Simulation summary

When bulk Pd2Al3 is calculated with r²SCAN, the ΔV/V on formation from the elements is 2.44 %, the formation energy is -390.5 kJ/mol and the energy with respect to the most stable combination of other phases is -20.5 kJ/mol. We ran r²SCAN on Pb-doped PtSn4 (Pb on 2/16 Sn sites) and found that its ΔV/V on formation from the elements is -3.94 %, its formation energy is -0.2957 eV/atom and its energy with respect to the most stable combination of other phases is 0.0235 eV/atom. We ran r²SCAN on Au3In with 4 of 18 Au atoms replaced by Ag and 2 of 6 In atoms by Sb and found that its ΔV/V on formation from the elements is -6.88 %, its formation energy is -0.0845 eV/atom and its energy with respect to the most stable combination of other phases is 0.019 eV/atom. We ran r²SCAN on Ni3Sn2 with 1 of 12 Ni atoms replaced by Zn and 2 of 8 Sn atoms by In and found that its ΔV/V on formation from the elements is -13.1 %, its formation energy is -0.236 eV/atom and its energy with respect to the most stable combination of other phases is 0.022 eV/atom.